Cd4Te3Se (space group Pmm2, No. 25) was studied in r²SCAN+rVV10, where its shear elastic modulus equals 14 GPa and its Young's modulus equals 37 GPa.

NdNb2Al4 (space group I4/mmm) was studied in PBEsol (remark: doubtful), where its mean distance to the closest neighbouring atom equals 2.732 Å, its lattice parameter a equals 6.957 Å, its cell parameter along the c axis equals 5.330 Å and its Nd-site bond length averaged over the 20 nearest neighbours equals 3.403 Å.

Within r²SCAN with spin–orbit coupling, C23H15NO (space group P-1, No. 2) is found to have a valence-band spin-splitting energy of 0.00 meV, a valence-band spin-splitting coefficient α of 0.00 eV Å, a conduction-band spin splitting of 0.00 meV and a spin-splitting coefficient α for conduction electrons of 0.00 eV Å.

a (100)-oriented BaLaGaO4 surface (space group P2_12_12_1, No. 19) was studied in r2SCAN, where its γ_surf equals 1.09 J/m2.

HfIrCu (space group Cmcm, No. 63) was studied in r2SCAN, where its electric field gradient (EFG) V_zz at copper nuclei equals 4.87 ×10²¹ V/m² and its electric field gradient asymmetry η at the copper nucleus equals 0.10.

Within HSE06+D3(BJ), AgSCO3F3 (space group R-3, No. 148) is found to have a calculated direct gap E_g,dir of 5.438 eV.

Within r²SCAN+U, Mn2GaCr3O8 (space group R-3m, No. 166) is found to have a magnetic moment per atom of 0.07 Bohr magnetons per atom.

Within r2SCAN, La2Ni2Au3 (space group C2/m, No. 12) is found to have a ρ_calc of 11.70 g/cm3, a mean distance to the closest neighbouring atom of 2.702 Å, a lattice parameter a of 9.824 Å, a b-axis length of 4.276 Å, a cell parameter along the c axis of 7.253 Å and a β (conventional cell) of 113.3 degrees.